First-principles data

* VN (F-43m): LAK volume of the unit cell (8 atoms) 88.88 Å³
* In3GaAl2As2P4 (Cm): DFT-r2SCAN volume of the unit cell (Z = 2) 569.6 Å³, volume per atom 23.73 Å³
* MgMoAu2 (P4/mmm): PET-OMAD-S (machine-learned potential) volume of the unit cell (Z = 1) 64.95 Å³, volume per atom 16.24 Å³
* Hf2ZrCo3 (P4/mmm): PET-OMat-S (machine-learned potential) volume of the unit cell (Z = 1) 95.46 Å³
* NbWMo4 (Cmmm): HISS volume of the unit cell (12 atoms) 188.9 Å³
* Ba2SnO4 (P21/m): DFT-PBEsol volume of the unit cell (14 atoms) 277.6 Å³
* RbKNiF6 (F-43m): DFT (LDA) volume of the unit cell 502.3 Å³, number of formula units Z 4
* Ru2RhAgAl6 (Amm2): DFT-r2SCAN volume of the unit cell 281.8 Å³, number of atoms in the cell 20, volume per atom 14.09 Å³
* ScMg3Si4 (Pmm2): DFT-r2SCAN volume of the unit cell (8 atoms) 146.2 Å³
* Rb3NbO8 (I-42m): DFT-HSE06 volume of the unit cell 414.2 Å³, number of atoms in the cell 24
* Y3CrB7 (Cmcm): DFT-PBE volume of the unit cell 509.1 Å³, number of atoms in the cell 44
* VWN2 (P-3m1): PET-OMat-S (machine-learned potential) volume of the unit cell 37.98 Å³, number of atoms in the cell 4
* Sc3Ru2Cu (P4/mmm): DFT-r2SCAN volume of the unit cell (Z = 1) 99.87 Å³
* Rb2AuBr3Cl (Amm2): DFT-HSE06 volume of the unit cell (14 atoms) 529.1 Å³
* Sb2CO5 (Imm2): PBE+D3(BJ) volume of the unit cell 208.6 Å³, number of formula units Z 2
* antiperovskite Ca3PbO (Pm-3m): DFT-PBE volume of the unit cell 116.0 Å³, number of formula units Z 1
* calcium dioxide (Cmcm): CHGNet 0.3.0 (machine-learned potential) (remark: doubtful: it relaxed to a cell whose proportions differ from the given one's by over 8%) volume of the unit cell (Z = 4) 176.9 Å³
* Hf2SeBr5 (Amm2): r2SCAN+rVV10 volume of the unit cell 485.4 Å³, number of formula units Z 2
* Ta2FeZn (P4/mmm): OFR2 volume of the unit cell (4 atoms) 58.81 Å³
* YBi2ScO6 (R3): DFT-r2SCAN volume of the unit cell (hexagonal axes) 445.5 Å³, number of formula units Z 3
* Ta2Pt (I4/mmm): DFT-PBEsol volume of the unit cell (Z = 2) 99.54 Å³, volume per atom 16.59 Å³
* Sn4SiGe3 (Pmm2): DFT-r2SCAN volume of the unit cell (8 atoms) 226.4 Å³
* LiBaB3S6 (Cc): PET-OMat-S (machine-learned potential) volume of the unit cell (44 atoms) 1029 Å³, volume per atom 23.40 Å³
* C18H4Cl4As4S4 (P-1): r2SCAN+D4 volume of the unit cell 546.6 Å³, number of formula units Z 1, volume per atom 16.08 Å³